rock-salt HfN (Fm-3m) was studied in RPBE, where its cell volume (8 atoms) equals 96.07 Å³.
Within r²SCAN, trigonal Eu1 Nd2 Se6 V1 (P-3m1) is found to have a cell volume of 264.1 Å³ and a number of formula units Z of 1.
Within MEAM (force field), Pt (Fm-3m) is found to have a unit cell volume (4 atoms) of 60.11 Å³.
Within r²SCAN, orthorhombic Hf1 Ir7 Re1 Sc1 (Amm2) is found to have a cell volume of 302.6 Å³ and a number of formula units Z of 2.
orthorhombic MgSiN2 (Pna21) was studied in r²SCAN, where its unit-cell volume equals 169.1 Å³ and its number of atoms in the cell equals 16.
hexagonal C1 Hf1 Sb1 Zr1 (P6_3mc) was studied in GGA-PBEsol, where its unit cell volume equals 137.6 Å³ and its number of formula units Z equals 2.
Within vdW-DF, Pb2SnSSe2 (Imm2) is found to have a cell volume V of 366.2 Å³ and a number of atoms in the cell of 12.
CaIr4Ga4 (I4/mmm) was studied in r²SCAN, where its unit-cell volume equals 294.3 Å³ and its number of formula units Z equals 2.